Li7NbO4F4 [Fmm2, No. 42] by r2SCAN → volume of the conventional unit cell (64 atoms) 544.0 Å³
Nb2MoGe2 [P4/mbm] by r2SCAN+D3(BJ)-ATM → volume of the conventional unit cell 160.7 Å³, number of atoms in the cell 10
CsLiSe [P4/nmm, No. 129] by HSEsol → volume of the conventional unit cell 167.9 Å³, number of formula units Z 2, volume per atom 27.98 Å³
Ru2AgNi [P4mm, No. 99] by SCAN → volume of the conventional unit cell (Z = 1) 53.90 Å³
Au2PbSb [P-6m2, No. 187] by r2SCAN+rVV10 → volume of the conventional unit cell (4 atoms) 96.72 Å³
K2CoH7 [Imm2] by PBE → volume of the conventional unit cell 274.6 Å³, number of formula units Z 2
Hg2Te [P6/mmm] by r2SCAN+rVV10 → volume of the conventional unit cell 86.49 Å³, number of formula units Z 1
LaZn2Ge2 [P-3m1, No. 164] by MACE-MPA-0 (machine-learned potential) → volume of the conventional unit cell (Z = 1) 113.6 Å³
ZrW2O8 [P213] by r2SCAN+D4 → volume of the conventional unit cell 776.6 Å³, number of formula units Z 4
Na6GeI8 [Fm-3m, No. 225] by r2SCAN+rVV10 → volume of the conventional unit cell (60 atoms) 2048 Å³
Pd2Si [Fm-3m] by r2SCAN → volume of the conventional unit cell 184.3 Å³, number of formula units Z 4
CsLu5Se8 [C2/m, No. 12] by r2SCAN+rVV10 → volume of the conventional unit cell (Z = 2) 790.4 Å³
Li3Al5 [Cmmm, No. 65] by r2SCAN → volume of the conventional unit cell (16 atoms) 257.8 Å³, volume per atom 16.11 Å³
LiFe2CrO4 [C2, No. 5] by PBE0 → volume of the conventional unit cell 148.8 Å³, number of atoms in the cell 16
PbO-type FeTe by PBE0 → volume of the conventional unit cell 120.9 Å³, number of formula units Z 2
vacancy-ordered double perovskite Cs2WCl6 by PBE → volume of the conventional unit cell 1173 Å³, number of atoms in the cell 36, volume per atom 32.58 Å³